ζ′-SnAu5 | LDA | conventional cell volume (hexagonal axes, 18 atoms): 313.4 Å³
SrCu2Al2 (I4/mmm) | r²SCAN | cell volume: 191.2 Å³ | number of formula units Z: 2 | volume per atom: 19.12 Å³
SnCuAg (P3m1, No. 156) | LDA | volume of the unit cell: 52.00 Å³ | number of formula units Z: 1
VTa2SiC4 (P3m1, No. 156) | GGA-PBEsol | cell volume: 99.01 Å³ | number of atoms in the cell: 8 | volume per atom: 12.38 Å³
PdZrS4 (P2/m, No. 10) | r2SCAN+rVV10 | volume of the unit cell (Z = 1): 123.4 Å³
Ni2PtCoCu4 (P4mm, No. 99) | EAM (force field) (remark: doubtful: it relaxed to a cell whose proportions differ from the given one's by over 8%) | cell volume V (8 atoms): 94.74 Å³
GaInSeTe (P3m1, No. 156) | PBE+D3(BJ) | unit-cell volume: 236.7 Å³ | number of formula units Z: 2 | volume per atom: 29.59 Å³
Pd4GeSi3 (Pm, No. 6) | GGA-PBEsol | volume of the conventional unit cell: 118.8 Å³ | number of formula units Z: 1
TaRb2Te3 (P-1, No. 2) | r2SCAN+rVV10 | volume of the conventional unit cell: 496.8 Å³ | number of formula units Z: 2
Na3PS4 (Pmn21, No. 31) | AM05 | unit cell volume (Z = 2): 423.8 Å³ | volume per atom: 26.49 Å³
Al4AgCoSc2 (Amm2, No. 38) | r²SCAN | unit cell volume: 270.1 Å³ | number of atoms in the cell: 16
InTlSr2Br5Cl (P1, No. 1) | r²SCAN | unit-cell volume: 382.3 Å³ | number of atoms in the cell: 10 | volume per atom: 38.23 Å³
RbCl3 (I4/mmm, No. 139) | GGA-PBE | unit cell volume (Z = 2): 242.0 Å³
In4BAs4Sb (R3m, No. 160) | MACE-MPA-0 (machine-learned potential) | unit cell volume (hexagonal axes, Z = 3): 835.1 Å³
MgB2H8 (P-3m1, No. 164) | vdW-DF-cx | volume of the conventional unit cell (Z = 1): 105.9 Å³ | volume per atom: 9.630 Å³
mixed-valence perovskite AuCsBr3 | r2SCAN+rVV10 | unit cell volume (20 atoms): 664.4 Å³